First-principles data

rhombohedral ordered Ge$_{0.625}$Sn$_{0.375}$ (R3m, rhombohedral)
functional: r2SCAN
unit-cell volume (hexagonal axes, 24 atoms): 656.6 Å³

Mo3VSe5Te3 (Pm)
functional: rev-vdW-DF2
unit-cell volume: 267.2 Å³
number of formula units Z: 1

Cs2Ac3SbTe4 (R-3m)
functional: r2SCAN+rVV10
unit-cell volume (hexagonal axes, Z = 3): 1325 Å³
volume per atom: 44.16 Å³

monoclinic Al$_{2}$InScN$_{4}$ (P2/m, monoclinic)
functional: LDA
unit-cell volume: 78.31 Å³
number of formula units Z: 1

orthorhombic Sn$_{4}$Na$_{9}$ (Cmcm, orthorhombic)
functional: PET-MAD-S 1.6 (machine-learned potential)
unit-cell volume: 1446 Å³
number of atoms in the cell: 52

triclinic NbTa$_{3}$N$_{4}$O$_{4}$ (P1, triclinic)
functional: r2SCAN
unit-cell volume (12 atoms): 128.1 Å³

CdSnSe2 (P4/mmm)
functional: r2SCAN
unit-cell volume: 99.87 Å³
number of formula units Z: 1
volume per atom: 24.97 Å³

RhBe (Pm-3m)
functional: r2SCAN
unit-cell volume (2 atoms): 21.12 Å³
volume per atom: 10.56 Å³